{"compound": "OsO2F", "space_group": "Cc", "method": "r²SCAN+rVV10", "unit cell volume (16 atoms) [Å³]": 187.2}
{"compound": "Rh₃P₂", "space_group": "P4̄m2, #115", "method": "HSEsol", "conventional cell volume (5 atoms) [Å³]": 66.64}
{"compound": "Ta2VRu", "space_group": "P4/mmm", "method": "r2SCAN", "unit-cell volume [Å³]": 62.32, "number of atoms in the cell": 4}
{"compound": "NbGe", "space_group": "P2₁3, #198", "method": "PET-OMAD-S (machine-learned potential)", "unit-cell volume [Å³]": 132.4, "number of atoms in the cell": 8}
{"compound": "BiTa7O19", "space_group": "P-6c2", "method": "r²SCAN+rVV10", "unit cell volume [Å³]": 668.5, "number of atoms in the cell": 54}
{"compound": "Rb2SnTe5", "space_group": "I4/mcm", "method": "r²SCAN+rVV10", "unit cell volume [Å³]": 1168, "number of formula units Z": 4}
{"compound": "La₃ZnIn₂", "space_group": "P4/mmm, #123", "method": "PET-MAD-S 1.6 (machine-learned potential)", "unit cell volume (6 atoms) [Å³]": 172.7}
{"compound": "calcite-type vanadium borate", "method": "r²SCAN+U", "unit cell volume (hexagonal axes) [Å³]": 270.0, "number of formula units Z": 6}
{"compound": "La3Au8In3", "space_group": "Immm", "method": "r2SCAN", "cell volume V (Z = 2) [Å³]": 641.5}
{"compound": "Ca₃Hf₂Te₇", "space_group": "I4/mmm, #139", "method": "MACE-MPA-0 (machine-learned potential)", "unit cell volume [Å³]": 821.0, "number of formula units Z": 2}
{"compound": "Li2MgZnSb2", "space_group": "P-4m2", "method": "r2SCAN", "volume of the conventional unit cell [Å³]": 137.0, "number of formula units Z": 1}
{"compound": "K₄NaLiP₂", "space_group": "C2/m, #12", "method": "r2SCAN", "cell volume V [Å³]": 923.5, "number of formula units Z": 4}
{"compound": "MgSi₁₆O₃₂", "space_group": "P2/m, #10", "method": "r2SCAN", "volume of the unit cell (Z = 1) [Å³]": 827.1, "volume per atom [Å³]": 16.88}
{"compound": "nickel bismuthide (NiBi)", "space_group": "Cmcm, #63", "method": "PET-OMat-S (machine-learned potential)", "volume of the conventional unit cell [Å³]": 152.7, "number of atoms in the cell": 8}
{"compound": "AgHg₂InSe₄", "space_group": "Ama2, #40", "method": "PET-OMat-S (machine-learned potential)", "unit cell volume (Z = 4) [Å³]": 956.4, "volume per atom [Å³]": 29.89}
{"compound": "NbMo", "space_group": "C2/m, #12", "method": "PET-OMAD-S (machine-learned potential)", "conventional cell volume (Z = 6) [Å³]": 196.1, "volume per atom [Å³]": 16.34}
{"compound": "alpha-ThSi2-type lanthanum digermanide", "method": "r2SCAN", "conventional cell volume [Å³]": 289.6, "number of atoms in the cell": 12}
{"compound": "Hg₂ZnS₂Se", "space_group": "I4mm, #107", "method": "r2SCAN", "volume of the conventional unit cell [Å³]": 250.0, "number of formula units Z": 2}
{"compound": "ZrPdSi₂", "space_group": "Pmn2₁, #31", "method": "PBEsol", "volume of the unit cell [Å³]": 123.2, "number of atoms in the cell": 8}
{"compound": "Mg₂AgAlS₄", "space_group": "Ama2, #40", "method": "HSE06", "volume of the conventional unit cell (Z = 4) [Å³]": 705.7}
{"compound": "MgSi₄B₂", "space_group": "Cmcm, #63", "method": "PBE", "volume of the unit cell (Z = 4) [Å³]": 402.1, "volume per atom [Å³]": 14.36}
{"compound": "Hf₂NbN₃", "space_group": "Cmcm, #63", "method": "PBEsol", "cell volume [Å³]": 265.4, "number of formula units Z": 4, "volume per atom [Å³]": 11.06}
{"compound": "CoSb6Te2", "space_group": "P-62m", "method": "PBE", "conventional cell volume [Å³]": 246.1, "number of atoms in the cell": 9}
{"compound": "nickel oxide (NiO)", "space_group": "P4₂/mmc, #131", "method": "RPBE", "unit-cell volume (Z = 2) [Å³]": 41.79}